First-principles data

- Sc2Ir2Al [Immm]: r²SCAN calculated band gap Eg 0.00 eV
- strontium niobium oxynitride [Ima2]: r2SCANh, of the electrons alone, at long wavelengths optical birefringence 0.861, index of refraction (n) 2.707
- C8H10FN3O5 [P21]: r2SCAN+rVV10 elastic stiffness constant C11 20.7 GPa, elastic stiffness constant C12 11.4 GPa, elastic stiffness constant C13 10.0 GPa, elastic stiffness constant C22 29.5 GPa, elastic stiffness constant C23 13.3 GPa, elastic stiffness constant C33 65.9 GPa
- TiNbGe2Si2 [F222]: PET-MAD-S 1.6 (machine-learned potential) (remark: without LO-TO splitting) ω_max(Γ) 366 cm^-1
- hexagonal GST124: HSE06 with spin–orbit coupling undoped electrical conductivity over relaxation time at 300 K 0.012 ×10¹⁸ per Ω m s, undoped electrical conductivity over relaxation time at 600 K 0.32 ×10¹⁸ per Ω m s, undoped electrical conductivity over relaxation time at 900 K 1.5 ×10¹⁸ per Ω m s
- Co4ZnIn3 [P4/mmm]: HISS C33 280.5 GPa, C44 112.3 GPa, Poisson's ratio from the Hill-averaged bulk and shear moduli 0.254, polycrystalline P-wave velocity 5.509 km/s, transverse sound velocity vt of the polycrystalline aggregate 3.165 km/s, Debye characteristic temperature from elastic data 438.8 K
- TaIrPtNi [Pmmm]: HSE06 softest optical mode frequency at q = 0 (negative if unstable) 85.44 cm^-1
- Ag2ZnIn2S5 [Cm], S vacancy, Wyck. 2a, frac. coords. 0.71 0 0.47: HSE06 transition level ε(2+/0) measured from the VBM 0.20 eV, transition level ε(2+/0) measured down from the CBM 1.04 eV, acceptor ionization energy (0/1-) 1.17 eV, transition level ε(0/1-) measured down from the CBM 0.07 eV
- NaBa3Ru2O9 [P63/mmc], 99Ru Mössbauer spectrum: r²SCAN Ru Mössbauer isomer shift with respect to ruthenium metal 0.21 mm/s, Ru quadrupole coupling constant -0.42 mm/s, Ru-site Vzz -5.36 ×10²¹ V/m², EFG asymmetry parameter η at the Ru site 0.00
- NaAgHgGeSSe3 [P1], +2% biaxial strain in the (010) plane: r²SCAN strain energy 1.935 meV atom⁻¹, average in-plane stress (tensile positive) 0.617 GPa
- KMoF6 [Immm]: r2SCAN+U depth of the opposite-spin valence-band top below the VBM 2.98 eV
- CsNa2Sc3Se6 [Cm]: PBEsol (remark: doubtful) average electron effective mass 0.76 m₀
- KZnB3O6 [P-1]: r²SCAN specific heat cv at 298 K 0.698 J/(g K)
- Ca2YGa8 [Immm]: r²SCAN Ca-site Vzz -0.40 ×10²¹ V/m², EFG asymmetry parameter η at the Ca site 0.64, absolute value of eQV_zz/h at the calcium nucleus 0.390 MHz, highest ν_NQR(Ca) 0.080 MHz, Y-site Vzz 1.85 ×10²¹ V/m², EFG asymmetry parameter η at the Y site 0.24
- Pt2AgSn4 [R-3m]: PBEsol electronic density of states near the Fermi level (within about 0.2 eV) 0.334 states/eV per atom
- LaMn4Sb12 [Im-3]: r²SCAN 5s-projected electron count per Sb site in the occupied bands 1.7, antimony 5s band centre (filled states only, Fermi level at zero) -9.57 eV, 5p-projected electron count per Sb site in the occupied bands 3.4, antimony 5p band centre (filled states only, Fermi level at zero) -3.21 eV
- Fe2OCl4 [C2/m]: r2SCAN+U+rVV10 site magnetic moment (max.) 3.57 μ_B, saturation magnetic polarisation Js 0.00 T, energy of the lowest non-ferromagnetic order relative to the ferromagnetic state -201 meV per magnetic atom
- cesium tetrathioarsenate [Pnma], F incorporated on the S sublattice, Wyckoff position 4c at (0.21, 0.25, 0.75), growth conditions giving the defect its lowest formation energy: r2SCAN+rVV10 with HSE06 band edges (remark: further charges may be stable) E_f(q = +1, EF = E_VBM) -0.98 eV, E_f(q = 0, EF = E_VBM) 0.85 eV, E_f(q = -1, EF = E_VBM) 2.57 eV
- YMnAsO6 [P312]: HSE06 calculated band gap Eg 4.38 eV
- Pnma NiSi(001) on Fm-3m PbS(110): r2SCAN+rVV10 minimum interfacial distance 2.14 Å
- CoMn4O8 [R-3m]: r2SCAN+U Co-site Vzz 11.5 ×10²¹ V/m², EFG asymmetry parameter η at the Co site 0.00, absolute value of eQV_zz/h at the cobalt nucleus 117 MHz, highest ν_NQR(Co) 25.0 MHz
- Ge2VBr6 [C2/m]: HSE06 magnitude of the largest V magnetic moment within atomic spheres 2.60 μ_B
- LiVRuSi [F-43m]: HSE06 calculated band gap Eg 0.98 eV
- Pt9Al2Ga [P-3m1]: PBEsol bulk elastic modulus 252 GPa
- Y2Pt2Ag [P4/mbm]: r²SCAN imaginary part of the interband dielectric function at 0.5 eV 61, imaginary part of the interband dielectric function at 0.75 eV 63, imaginary part of the interband dielectric function at 1 eV 44, imaginary part of the interband dielectric function at 1.25 eV 25, imaginary part of the interband dielectric function at 1.5 eV 17, imaginary part of the interband dielectric function at 2 eV 9.5
- Sr2Mg2As3 [C2/m]: r²SCAN bulk elastic modulus 49 GPa
- BiZn2ScO6 [R3], T = 600 K: r²SCAN cubic anharmonic force as a percentage of the harmonic force at classical thermal displacements 24, percentage of the inverse lifetime of heat-carrying phonons due to four-phonon collisions 29, tunnelling contribution as a percentage of thermal conductivity 34
- Ag(111) in contact with CaWO4(001): r2SCAN+rVV10 interfacial distance 2.52 Å
- Fr2CuMnCl6 [I4/mmm]: r2SCAN+U+rVV10 formation energy from the elements -1.65 eV atom⁻¹
- CuCrW2O8 [C2/c]: r2SCAN+U Néel temperature 7.0 K, mean-field transition temperature TMF 11 K, Weiss constant θ 2.8 K, spin wave (SW) bandwidth WSW 2.6 meV, maximum magnon velocity 0.82 km/s, lowest magnon propagation speed 0.16 km/s
- vacancy-ordered double perovskite cesium hexachlorozirconate, holes: r2SCAN with spin–orbit coupling peak τ-scaled power factor σS²/τ at 300 K 25 ×10¹⁰ W/(m K² s), peak τ-scaled power factor σS²/τ at 600 K 38 ×10¹⁰ W/(m K² s), peak τ-scaled power factor σS²/τ at 900 K 43 ×10¹⁰ W/(m K² s)
- VSnSb [Fddd]: r²SCAN rigidity modulus 73.8 GPa, elastic modulus 165 GPa, Poisson's ratio ν 0.12, density 7.96 g/cm^3, bulk modulus under hydrostatic loading 72.6 GPa, universal anisotropy index (5G_V/GR + KV/KR − 6) 0.03